Computed values

RbLaS2 (R-3m) by r2SCAN+rVV10 -> electric field gradient (EFG) V_zz at rubidium nuclei -4.56 ×10²¹ V/m², Rb-site field-gradient asymmetry parameter 0.00, magnitude of C_Q(Rb) 14.7 MHz, highest zero-field quadrupole resonance frequency of the Rb nuclei 7.36 MHz, electric field gradient (EFG) V_zz at lanthanum nuclei 6.26 ×10²¹ V/m², La-site field-gradient asymmetry parameter 0.00
LiSr2PaS5 (Cmc2_1) by r2SCAN+rVV10 -> electric field gradient (EFG) V_zz at lithium nuclei 0.162 ×10²¹ V/m², Li-site field-gradient asymmetry parameter 0.78, magnitude of C_Q(Li) 0.157 MHz, highest zero-field quadrupole resonance frequency of the Li nuclei 0.086 MHz, electric field gradient (EFG) V_zz at protactinium nuclei 27.4 ×10²¹ V/m², Pa-site field-gradient asymmetry parameter 0.49
Ac2MgFeO6 (C2/m) by r2SCAN+U -> electric field gradient (EFG) V_zz at magnesium nuclei -1.36 ×10²¹ V/m², Mg-site field-gradient asymmetry parameter 0.13, magnitude of C_Q(Mg) 6.53 MHz, highest zero-field quadrupole resonance frequency of the Mg nuclei 1.95 MHz, electric field gradient (EFG) V_zz at iron nuclei -0.67 ×10²¹ V/m², Fe-site field-gradient asymmetry parameter 0.47
Sc2MnPdC (P4/mmm) by r2SCAN -> electric field gradient (EFG) V_zz at carbon nuclei -0.59 ×10²¹ V/m², C-site field-gradient asymmetry parameter 0.23
K2Li2HfS4 (C2/m) by r2SCAN -> electric field gradient (EFG) V_zz at potassium nuclei -1.26 ×10²¹ V/m², K-site field-gradient asymmetry parameter 0.14, magnitude of C_Q(K) 1.84 MHz, highest zero-field quadrupole resonance frequency of the K nuclei 0.923 MHz, electric field gradient (EFG) V_zz at lithium nuclei -0.035 ×10²¹ V/m², Li-site field-gradient asymmetry parameter 0.77
NpHI2 (Cm) by r2SCAN+rVV10 -> electric field gradient (EFG) V_zz at hydrogen nuclei -0.39 ×10²¹ V/m², H-site field-gradient asymmetry parameter 0.06, magnitude of C_Q(H) 0.027 MHz, highest zero-field quadrupole resonance frequency of the H nuclei 0.021 MHz
MgNi7P2 (I4/mmm) by r2SCAN -> electric field gradient (EFG) V_zz at magnesium nuclei -0.10 ×10²¹ V/m², Mg-site field-gradient asymmetry parameter 0.00, magnitude of C_Q(Mg) 0.490 MHz, highest zero-field quadrupole resonance frequency of the Mg nuclei 0.147 MHz, electric field gradient (EFG) V_zz at phosphorus nuclei 0.89 ×10²¹ V/m², P-site field-gradient asymmetry parameter 0.00